DFT results

compound; space group; system; method; result
Li4GeTcO6; C2; -; r2SCAN shifted to the HSE06 gap; "refractive index at 589 nm normal to the ab plane 1.93; refractive index at 589 nm for light polarized at 25° to b 2.05; refractive index for 589 nm light polarised at an angle of 25° to the a-axis 2.10"
trigonal ordered PtSe1.5S0.5; P-3m1, trigonal; -; r2SCAN+rVV10; "bulk/shear modulus ratio 1.50; longitudinal speed of sound 3.16 km/s; vt 1.88 km/s; mean sound velocity vm 2.08 km/s; Debye temperature θD 225 K; lower limit of lattice thermal conductivity 0.51 W/mK"
B1 CdSe; -; (001) plane strained biaxially by +2%, remaining dimensions unchanged; optB86b-vdW; wavenumber of the lowest-lying optical phonon at the Brillouin zone centre (negative if imaginary) 67.49 cm-1
rock-salt CaTe; Fm-3m, cubic; (001)-plane biaxial strain: -1.2%; PBEsol+D3(BJ); "strain energy 3.674 meV atom⁻¹; average in-plane normal stress (+ tensile, − compressive) -1.554 GPa"
tetragonal Ge1 Ru2 Si1 Y1; I4mm, tetragonal; -; GGA-PBEsol; cell volume per atom 16.8 Å^3/atom
trigonal Ag2 Ba1 Te2; P-3m1, trigonal; -; WC; wavenumber of the lowest-lying optical phonon at the Brillouin zone centre (negative if imaginary) 33.16 cm-1
o-SiP2; Pnma, orthorhombic; evaluated at temperature T = 300 K; r2SCAN+rVV10; "median mean free path of heat carriers 150 nm; median group velocity of heat-carrying phonons 3.3 km/s; median phonon scattering time for heat-carrying modes 40 ps"
MnNi9Ga2; P4/mmm; -; r²SCAN; "logarithmic volume derivative of the magnetic moment 0.93; bulk modulus of elasticity 194 GPa"